KGe3TaO9 (P-6c2) / r2SCAN meta-GGA / bulk over shear modulus: 1.82 / longitudinal sound speed: 5.19 km/s / transverse sound speed: 2.93 km/s / mean sound speed: 3.26 km/s / Debye temperature: 389 K / minimum lattice thermal conductivity: 0.99 W/(m K)
Ba2HfZrS6 (Fm-3m) / r2SCAN+rVV10 / bulk over shear modulus: 1.77 / longitudinal sound speed: 5.41 km/s / transverse sound speed: 3.07 km/s / mean sound speed: 3.41 km/s / Debye temperature: 348 K / minimum lattice thermal conductivity: 0.75 W/(m K)
SrCo3P3O12 (Imma) / r2SCAN+U / bulk over shear modulus: 2.03 / longitudinal sound speed: 6.92 km/s / transverse sound speed: 3.77 km/s / mean sound speed: 4.21 km/s / Debye temperature: 550 K / minimum lattice thermal conductivity: 1.5 W/(m K)
Sc4WRu5 (P4/mmm) / r2SCAN meta-GGA (remark: metallic, and in good metals electrons carry most of the heat) / bulk over shear modulus: 2.20 / longitudinal sound speed: 5.51 km/s / transverse sound speed: 2.93 km/s / mean sound speed: 3.27 km/s / Debye temperature: 387 K / minimum lattice thermal conductivity: 1.0 W/(m K)
Ruddlesden-Popper SnBa2O4 (I4/mmm) / r2SCAN meta-GGA / bulk over shear modulus: 1.96 / longitudinal sound speed: 5.29 km/s / transverse sound speed: 2.91 km/s / mean sound speed: 3.25 km/s / Debye temperature: 380 K / minimum lattice thermal conductivity: 0.96 W/(m K)
GaZn3Rh2Ca2 (Cm) / r2SCAN meta-GGA (remark: metallic, and in good metals electrons carry most of the heat) / bulk over shear modulus: 2.45 / longitudinal sound speed: 4.09 km/s / transverse sound speed: 2.10 km/s / mean sound speed: 2.35 km/s / Debye temperature: 264 K / minimum lattice thermal conductivity: 0.65 W/(m K)
V2Rh3Zn (P4/mmm) / r2SCAN meta-GGA (remark: metallic, and in good metals electrons carry most of the heat) / bulk over shear modulus: 2.20 / longitudinal sound speed: 5.95 km/s / transverse sound speed: 3.17 km/s / mean sound speed: 3.54 km/s / Debye temperature: 443 K / minimum lattice thermal conductivity: 1.2 W/(m K)
RhMnTiSi (F-43m) / r2SCAN meta-GGA / bulk over shear modulus: 1.80 / longitudinal sound speed: 7.35 km/s / transverse sound speed: 4.15 km/s / mean sound speed: 4.62 km/s / Debye temperature: 592 K / minimum lattice thermal conductivity: 1.6 W/(m K)
AlCu6Mn (P-6m2) / r2SCAN meta-GGA (remark: metallic, and in good metals electrons carry most of the heat) / bulk over shear modulus: 2.88 / longitudinal sound speed: 5.18 km/s / transverse sound speed: 2.53 km/s / mean sound speed: 2.84 km/s / Debye temperature: 367 K / minimum lattice thermal conductivity: 1.1 W/(m K)
MgSc3 (P4/mmm) / r2SCAN meta-GGA (remark: metallic, and in good metals electrons carry most of the heat) / bulk over shear modulus: 1.83 / longitudinal sound speed: 5.79 km/s / transverse sound speed: 3.26 km/s / mean sound speed: 3.62 km/s / Debye temperature: 372 K / minimum lattice thermal conductivity: 0.81 W/(m K)
MgBi2O4 (C2/m) / r2SCAN meta-GGA / bulk over shear modulus: 1.70 / longitudinal sound speed: 3.63 km/s / transverse sound speed: 2.08 km/s / mean sound speed: 2.32 km/s / Debye temperature: 279 K / minimum lattice thermal conductivity: 0.71 W/(m K)
ordered NiGe0.75Si0.25 (Pm) / r2SCAN meta-GGA (remark: metallic, and in good metals electrons carry most of the heat) / bulk over shear modulus: 2.10 / longitudinal sound speed: 5.75 km/s / transverse sound speed: 3.11 km/s / mean sound speed: 3.47 km/s / Debye temperature: 440 K / minimum lattice thermal conductivity: 1.2 W/(m K)
Ca5Si2Sb (I4/mcm) / r2SCAN meta-GGA (remark: metallic, and in good metals electrons carry most of the heat) / bulk over shear modulus: 1.28 / longitudinal sound speed: 5.63 km/s / transverse sound speed: 3.48 km/s / mean sound speed: 3.84 km/s / Debye temperature: 377 K / minimum lattice thermal conductivity: 0.76 W/(m K)
Sr2Ge2Bi (Cmmm) / r2SCAN+rVV10 (remark: metallic, and in good metals electrons carry most of the heat) / bulk over shear modulus: 2.54 / longitudinal sound speed: 3.36 km/s / transverse sound speed: 1.71 km/s / mean sound speed: 1.91 km/s / Debye temperature: 186 K / minimum lattice thermal conductivity: 0.40 W/(m K)
SnZn2S4 (P-42m) / r2SCAN meta-GGA / bulk over shear modulus: 1.76 / longitudinal sound speed: 4.65 km/s / transverse sound speed: 2.65 km/s / mean sound speed: 2.94 km/s / Debye temperature: 311 K / minimum lattice thermal conductivity: 0.70 W/(m K)
RhCoCaSi2 (I-4m2) / r2SCAN meta-GGA (remark: metallic, and in good metals electrons carry most of the heat) / bulk over shear modulus: 1.48 / longitudinal sound speed: 6.63 km/s / transverse sound speed: 3.95 km/s / mean sound speed: 4.37 km/s / Debye temperature: 520 K / minimum lattice thermal conductivity: 1.3 W/(m K)
Co2BaGe2 (Fddd) / r2SCAN meta-GGA (remark: metallic, and in good metals electrons carry most of the heat) / bulk over shear modulus: 2.27 / longitudinal sound speed: 4.23 km/s / transverse sound speed: 2.23 km/s / mean sound speed: 2.49 km/s / Debye temperature: 275 K / minimum lattice thermal conductivity: 0.66 W/(m K)
ordered Hf0.5Ti1.5Sb (I4mm) / r2SCAN meta-GGA (remark: metallic, and in good metals electrons carry most of the heat) / bulk over shear modulus: 3.26 / longitudinal sound speed: 4.64 km/s / transverse sound speed: 2.17 km/s / mean sound speed: 2.44 km/s / Debye temperature: 270 K / minimum lattice thermal conductivity: 0.69 W/(m K)
Pd6Ba2BSb (R-3m) / r2SCAN meta-GGA (remark: metallic, and in good metals electrons carry most of the heat) / bulk over shear modulus: 3.13 / longitudinal sound speed: 3.87 km/s / transverse sound speed: 1.83 km/s / mean sound speed: 2.06 km/s / Debye temperature: 224 K / minimum lattice thermal conductivity: 0.56 W/(m K)
Al2Ag2La (P4/nmm) / r2SCAN meta-GGA (remark: metallic, and in good metals electrons carry most of the heat) / bulk over shear modulus: 2.43 / longitudinal sound speed: 4.49 km/s / transverse sound speed: 2.32 km/s / mean sound speed: 2.59 km/s / Debye temperature: 278 K / minimum lattice thermal conductivity: 0.66 W/(m K)
CrMoSi4 (C2/m) / r2SCAN meta-GGA (remark: metallic, and in good metals electrons carry most of the heat) / bulk over shear modulus: 1.12 / longitudinal sound speed: 9.03 km/s / transverse sound speed: 5.76 km/s / mean sound speed: 6.33 km/s / Debye temperature: 812 K / minimum lattice thermal conductivity: 2.1 W/(m K)
FeGaB2O6 (R-3) / r2SCAN+U / bulk over shear modulus: 1.87 / longitudinal sound speed: 8.76 km/s / transverse sound speed: 4.89 km/s / mean sound speed: 5.45 km/s / Debye temperature: 786 K / minimum lattice thermal conductivity: 2.4 W/(m K)
Ga3PtRu2 (Cmmm) / r2SCAN meta-GGA (remark: metallic, and in good metals electrons carry most of the heat) / bulk over shear modulus: 2.33 / longitudinal sound speed: 5.31 km/s / transverse sound speed: 2.78 km/s / mean sound speed: 3.11 km/s / Debye temperature: 386 K / minimum lattice thermal conductivity: 1.1 W/(m K)
Ni9Fe2Ti (P4/mmm) / r2SCAN meta-GGA (remark: metallic, and in good metals electrons carry most of the heat) / bulk over shear modulus: 2.02 / longitudinal sound speed: 6.39 km/s / transverse sound speed: 3.49 km/s / mean sound speed: 3.89 km/s / Debye temperature: 520 K / minimum lattice thermal conductivity: 1.5 W/(m K)
Co5Sc6 (Immm) / r2SCAN meta-GGA (remark: metallic, and in good metals electrons carry most of the heat) / bulk over shear modulus: 1.76 / longitudinal sound speed: 5.48 km/s / transverse sound speed: 3.12 km/s / mean sound speed: 3.46 km/s / Debye temperature: 404 K / minimum lattice thermal conductivity: 1.0 W/(m K)
SrCu2SiS4 (I-42m) / r2SCAN meta-GGA / bulk over shear modulus: 2.81 / longitudinal sound speed: 4.96 km/s / transverse sound speed: 2.44 km/s / mean sound speed: 2.74 km/s / Debye temperature: 301 K / minimum lattice thermal conductivity: 0.75 W/(m K)
Li2WO4 (R-3) / r2SCAN meta-GGA / bulk over shear modulus: 2.48 / longitudinal sound speed: 3.95 km/s / transverse sound speed: 2.02 km/s / mean sound speed: 2.26 km/s / Debye temperature: 283 K / minimum lattice thermal conductivity: 0.78 W/(m K); vs experiment: Debye temperature 172 K (effective value at W site, anhydrous, Mössbauer recoil-free fraction)
Ta3Cu2S6 (Cmc21) / r2SCAN meta-GGA (remark: metallic, and in good metals electrons carry most of the heat) / bulk over shear modulus: 1.84 / longitudinal sound speed: 4.94 km/s / transverse sound speed: 2.77 km/s / mean sound speed: 3.08 km/s / Debye temperature: 355 K / minimum lattice thermal conductivity: 0.87 W/(m K)
RhInSr2O6 (P21/c) / r2SCAN meta-GGA / bulk over shear modulus: 2.40 / longitudinal sound speed: 6.17 km/s / transverse sound speed: 3.19 km/s / mean sound speed: 3.57 km/s / Debye temperature: 452 K / minimum lattice thermal conductivity: 1.3 W/(m K)
Ni9CaSr2 (R-3m) / r2SCAN meta-GGA (remark: metallic, and in good metals electrons carry most of the heat) / bulk over shear modulus: 2.43 / longitudinal sound speed: 4.79 km/s / transverse sound speed: 2.47 km/s / mean sound speed: 2.77 km/s / Debye temperature: 334 K / minimum lattice thermal conductivity: 0.89 W/(m K)
VMnTe4 (P2/m) / r2SCAN+rVV10 (remark: metallic, and in good metals electrons carry most of the heat) / bulk over shear modulus: 2.18 / longitudinal sound speed: 2.89 km/s / transverse sound speed: 1.54 km/s / mean sound speed: 1.72 km/s / Debye temperature: 171 K / minimum lattice thermal conductivity: 0.37 W/(m K)
CuBaTe2 (P4/nmm) / r2SCAN+rVV10 (remark: metallic, and in good metals electrons carry most of the heat) / bulk over shear modulus: 2.61 / longitudinal sound speed: 3.16 km/s / transverse sound speed: 1.59 km/s / mean sound speed: 1.78 km/s / Debye temperature: 170 K / minimum lattice thermal conductivity: 0.36 W/(m K)